First-principles data

Compound & Space group & Theory & Result \\
\hline
C₃₄H₂₄F₆MnN₄O₈ & P-1 & r2SCAN+rVV10 & unit-cell volume (Z = 1) 740.7 Å³ \\
rock-salt GaP & Fm-3m & PBEsol & unit cell volume 131.8 Å³; number of atoms in the cell 8; volume per atom 16.48 Å³ \\